crystal	space group	method	result
Cu₂BaGe	Pmmn, No. 59	r²SCAN	electron-phonon resistivity at 300 K along the direction of highest conductivity 19.54 μΩ cm
TiMgB₄	P6/mmm, No. 191	PBEsol	electron-phonon resistivity at 300 K along the direction of highest conductivity 5.72 μΩ cm; maximum-to-minimum directional resistivity ratio 3.93; phonon contribution to the electrical resistivity at 77 K (Ziman formula) 0.13 μΩ cm; relative temperature coefficient of the electron-phonon resistivity, d(ln ρ)/dT, at 300 K 0.625 % per K; τ_Drude(300 K) 35.1 fs; ħω_p (PBEsol) 4.28 eV
Mg₁₂Sc₂N₃	R3̄m, No. 166	r²SCAN	electron-phonon resistivity at 300 K along the direction of highest conductivity 7.06 μΩ cm